DFT results

La4P2Te (space group R-3m) / r2SCAN+rVV10 / nearest neighbours (La–P) 2.96 Å / nearest neighbours (La–Te) 3.27 Å
(C4H6O2N2)(C2H2O4)·2H2O (space group P-1) / r2SCAN+rVV10 / elastic constant (C24) -10.3 GPa / elastic constant (C25) 0.1 GPa / elastic constant (C26) 1.1 GPa / elastic constant (C34) -1.6 GPa / elastic constant (C35) -0.3 GPa / elastic constant (C36) -0.4 GPa